Simulation summary

Formula	Symmetry	Theory	Result
RhSeSO8	#8	rev-vdW-DF2	conventional cell volume (22 atoms) 301.6 Å³; volume per atom 13.71 Å³
RuSr3Sb3	#1	DFT (r2SCAN)	volume of the unit cell (Z = 8) 1779 Å³
AlCoPt	#189	EAM (force field)	volume of the conventional unit cell 125.7 Å³; number of formula units Z 3
ZrMgK2SeS3	#6	DFT (PBEsol)	volume of the conventional unit cell 186.2 Å³; number of atoms in the cell 8